[HSE06] zinc germanium nitride (ZnGeN2) [I-42d, #122], temperature: 300: lattice thermal conductivity along the most conductive direction at 300 K from the Boltzmann transport equation with HSE06 = 70.64 W/mK, average lattice thermal conductivity without isotope scattering at 300 K from the Boltzmann transport equation using HSE06 = 71.81 W/mK, relative weight of the four-phonon channel in the scattering of phonons that carry heat, from HSE06-based Boltzmann transport at 300 K = 3.1 %, mean free path above which phonons carry half of the heat at 300 K (Boltzmann transport, HSE06) = 312.2 nm, 300 K lattice thermal conductivity (LTC) along a from the Peierls–Boltzmann equation using HSE06 = 62.99 W/mK, κ_ph,b (300 K, HSE06 BTE) = 62.99 W/mK
[HSE06] Zn4H2SCl4 [I4_1/amd, #141]: lattice thermal conductivity along the most conductive direction at 300 K from the Boltzmann transport equation with HSE06 = 1.38 W/mK
[HSE06] NiGeO4 [I4_1md, #109], temperature: 300 (remark: metallic, and in good metals electrons carry most of the heat; the lattice part leaves out scattering by electrons, so may be too high): lattice thermal conductivity along the most conductive direction at 300 K from the Boltzmann transport equation with HSE06 = 48.39 W/mK, average lattice thermal conductivity without isotope scattering at 300 K from the Boltzmann transport equation using HSE06 = 37.78 W/mK, relative weight of the four-phonon channel in the scattering of phonons that carry heat, from HSE06-based Boltzmann transport at 300 K = 6.8 %, mean free path above which phonons carry half of the heat at 300 K (Boltzmann transport, HSE06) = 77.0 nm, 300 K lattice thermal conductivity (LTC) along a from the Peierls–Boltzmann equation using HSE06 = 29.49 W/mK, κ_ph,b (300 K, HSE06 BTE) = 29.49 W/mK
[HSE06] GaSrSbO5 [C2/c, #15]: lattice thermal conductivity along the most conductive direction at 300 K from the Boltzmann transport equation with HSE06 = 8.02 W/mK
[HSE06] monocalcium aluminate (CaAl2O4) [P2_1, #4], temperature: 300: lattice thermal conductivity along the most conductive direction at 300 K from the Boltzmann transport equation with HSE06 = 2.65 W/mK, average lattice thermal conductivity without isotope scattering at 300 K from the Boltzmann transport equation using HSE06 = 2.33 W/mK, relative weight of the four-phonon channel in the scattering of phonons that carry heat, from HSE06-based Boltzmann transport at 300 K = 13.7 %, mean free path above which phonons carry half of the heat at 300 K (Boltzmann transport, HSE06) = 11.1 nm, 300 K lattice thermal conductivity (LTC) along a from the Peierls–Boltzmann equation using HSE06 = 2.51 W/mK, κ_ph,b (300 K, HSE06 BTE) = 2.16 W/mK
[HSE06] TaBO4 [I41/amd], temperature: 300, grain: 20: lattice thermal conductivity along the most conductive direction at 300 K from the Boltzmann transport equation with HSE06 = 55.89 W/mK, average lattice thermal conductivity without isotope scattering at 300 K from the Boltzmann transport equation using HSE06 = 48.61 W/mK, relative weight of the four-phonon channel in the scattering of phonons that carry heat, from HSE06-based Boltzmann transport at 300 K = 2.4 %, mean free path above which phonons carry half of the heat at 300 K (Boltzmann transport, HSE06) = 195.4 nm, 300 K lattice thermal conductivity (LTC) along a from the Peierls–Boltzmann equation using HSE06 = 44.71 W/mK, κ_ph,b (300 K, HSE06 BTE) = 44.71 W/mK